{"formula": "L21 AgAuZn2", "case": "(100) surface, outermost layer a half-occupied layer of Zn, subsurface AgAu", "xc": "DFT-r2SCAN", "work function [eV]": 4.26}
{"formula": "Hf3Ti2Al3", "sg": "P6_3/mcm, No. 193", "case": "(10-11) surface", "xc": "DFT-r2SCAN", "work function [eV]": 3.78}
{"formula": "AgMn3Cr8S16", "sg": "R3m, No. 160", "case": "(0001) surface, outermost layer Cr, subsurface Ag", "xc": "DFT-r2SCAN", "work function [eV]": 3.38}
{"formula": "SrLa4", "sg": "I4/mmm, No. 139", "case": "(101) surface, 11.0 Å thick film", "xc": "optB88-vdW", "work function [eV]": 1.90}
{"formula": "CrRh8", "case": "(100) film, around 8 Å thick, {110} surface in the parent cubic setting, substitutional Co on the outermost Rh sites", "xc": "DFT-PBEsol", "remark": "doubtful", "work function [eV]": 4.54}
{"formula": "Sc2RuZn3", "sg": "P6_3/mmc, No. 194", "case": "(10-10) surface", "xc": "DFT-r2SCAN", "work function [eV]": 3.43}
{"formula": "LaMg2Bi2", "sg": "P-3m1, No. 164", "case": "(0001) surface", "xc": "DFT-r2SCAN", "work function [eV]": 3.00}
{"formula": "Zr3Ta3N", "sg": "Fd-3m, No. 227", "case": "(111) surface, outermost layer 3 Ta, subsurface 3 Zr", "xc": "DFT-r2SCAN", "work function [eV]": 4.05}
{"formula": "PtNi5Al6", "sg": "Cmmm", "case": "(010) surface, 12.3 Å film", "xc": "DFT-PBEsol", "work function [eV]": 4.81}
{"formula": "Mn3Co", "sg": "I4/mmm, No. 139", "case": "(001) surface, outermost layer Mn, subsurface Co", "xc": "DFT-r2SCAN", "work function [eV]": 3.55}
{"formula": "Mg2Y3Au3In", "sg": "Amm2, No. 38", "case": "(010) surface, 13.0 Å thick film", "xc": "DFT-PBEsol", "work function [eV]": 3.49}
{"formula": "Sc2Cu2Bi", "sg": "P4/mbm, No. 127", "case": "(101) surface, 8.4 Å thick film", "xc": "DFT-PBEsol", "work function [eV]": 3.37}
{"formula": "Hf2WTiC4", "sg": "R3m, No. 160", "case": "(11-20) surface, 7.9 Å thick film", "xc": "DFT-r2SCAN", "work function [eV]": 3.74}
{"formula": "Mo3Te4", "sg": "R-3", "case": "(2-1-13) surface", "xc": "r2SCAN+rVV10", "work function [eV]": 5.21}
{"formula": "PtAg3", "case": "(010) film, around 8 Å thick, {110} surface in the parent cubic setting, substitutional Au on the outermost Ag sites", "xc": "DFT-r2SCAN", "work function [eV]": 5.06}
{"formula": "CaNiIn2", "sg": "Cmcm, No. 63", "case": "(170) surface, without spin polarization", "xc": "r2SCAN+rVV10", "work function [eV]": 3.33}
{"formula": "NiSi", "sg": "P4/mmm, No. 123", "case": "(110) surface, 9.2 Å thick film", "xc": "DFT (LDA)", "work function [eV]": 4.88, "experiment": "NiSi (Pnma): work function = 4.82 eV"}
{"formula": "VOs", "sg": "Pm-3m", "case": "(111) surface, ending in V over Os", "xc": "DFT-r2SCAN", "work function [eV]": 3.74}
{"formula": "InCr2Se4", "sg": "Fd-3m", "case": "(111) surface, ending in Cr over In", "xc": "DFT-r2SCAN", "work function [eV]": 3.86}
{"formula": "CrNiB3", "sg": "Cmcm, No. 63", "case": "(100) surface, outermost layer CrNiB3, subsurface CrNiB3", "xc": "DFT-r2SCAN", "work function [eV]": 5.12}
{"formula": "IrCo3Te8", "sg": "C2/m, No. 12", "case": "sheet, 2-layer-thick film", "xc": "DFT-r2SCAN", "work function [eV]": 4.99}
{"formula": "CaIr2P2", "sg": "P3_221, No. 154", "case": "(0001) surface, outermost layer P, subsurface CaIr", "xc": "DFT-r2SCAN", "work function [eV]": 4.01}
{"formula": "LiTaCoGa", "sg": "F-43m", "case": "(110) surface, 10.3 Å film", "xc": "WC", "work function [eV]": 3.47}
{"formula": "Zr3Ta2Si3C", "sg": "P6_3/mcm, No. 193", "case": "(11-22) surface", "xc": "DFT-r2SCAN", "work function [eV]": 3.81}
{"formula": "Ni3B", "sg": "I-4", "case": "(110) surface, 11.8 Å film", "xc": "DFT (LDA)", "work function [eV]": 5.22}
{"formula": "TiAuAl", "sg": "P6_3/mmc, No. 194", "case": "(10-12) surface", "xc": "r2SCAN+rVV10", "work function [eV]": 4.32}
{"formula": "NiPd3S", "sg": "R-3c", "case": "(10-10) surface, no spin", "xc": "DFT-r2SCAN", "work function [eV]": 4.97}
{"formula": "La2Y2Ge2O", "sg": "I4/mmm, No. 139", "case": "(100) surface, 6.8 Å thick film", "xc": "DFT-PBEsol", "work function [eV]": 3.13}
{"formula": "Ti3Ge", "sg": "I-4, No. 82", "case": "(101) surface, outermost layer Ge, subsurface Ti", "xc": "DFT-r2SCAN", "work function [eV]": 4.09}
{"formula": "ErCuSn", "sg": "P6_3/mmc, No. 194", "case": "(11-21) surface, outermost layer a half-occupied layer of Er, subsurface CuSn", "xc": "DFT-r2SCAN", "work function [eV]": 3.84}
{"formula": "V5Ge", "sg": "Cmmm, No. 65", "case": "(110) surface, outermost layer a half-occupied layer of Ge, subsurface V", "xc": "DFT-r2SCAN", "work function [eV]": 4.44}
{"formula": "Ag2RuF8", "sg": "C2/m, No. 12", "case": "(001) surface, outermost layer AgF2, subsurface 2 F", "xc": "DFT-r2SCAN", "work function [eV]": 7.23}